formula & symmetry & method & result \\
\hline
NaSi6 & Cmcm & r²SCAN & elastic constant C$_{44}$ 40.8 GPa; elastic constant C$_{55}$ 56.9 GPa; elastic constant C$_{66}$ 54.7 GPa \\
La$_4$Bi$_2$Te & I$\bar{4}$2d & r²SCAN+rVV10 & elastic constant C$_{11}$ 113 GPa; elastic constant C$_{12}$ 35.3 GPa; elastic constant C$_{13}$ 28.2 GPa; elastic constant C$_{33}$ 105 GPa; elastic constant C$_{44}$ 21.5 GPa; elastic constant C$_{66}$ 23.3 GPa \\
Ca$_5$CdO$_6$ & C2/m & r²SCAN & elastic constant C$_{44}$ 74.7 GPa; elastic constant C$_{55}$ 75.2 GPa; elastic constant C$_{66}$ 74.5 GPa; elastic constant C$_{15}$ -0.1 GPa; elastic constant C$_{25}$ 0.4 GPa; elastic constant C$_{35}$ 0.3 GPa \\
LaYGaSn & Amm2 & r²SCAN & elastic constant C$_{44}$ 34.7 GPa; elastic constant C$_{55}$ 31.5 GPa; elastic constant C$_{66}$ 65.9 GPa \\
CaY$_2$Al$_9$ & R$\bar{3}$m & r²SCAN & elastic constant C$_{11}$ 138 GPa; elastic constant C$_{12}$ 40.8 GPa; elastic constant C$_{13}$ 45.5 GPa; elastic constant C$_{33}$ 152 GPa; elastic constant C$_{44}$ 25.2 GPa; elastic constant C$_{14}$ -11.5 GPa \\
LaCu$_3$Fe$_4$O$_{12}$ & Im$\bar{3}$ & r²SCAN+U & elastic constant C$_{11}$ 343 GPa; elastic constant C$_{12}$ 138 GPa; elastic constant C$_{44}$ 103 GPa \\
CrRhAs$_2$ & Pmn2$_1$ & r²SCAN & elastic constant C$_{44}$ 88.4 GPa; elastic constant C$_{55}$ 60.5 GPa; elastic constant C$_{66}$ 81.0 GPa \\
Pd$_6$AgZn & C2/m & r²SCAN & elastic constant C$_{46}$ 0.1 GPa \\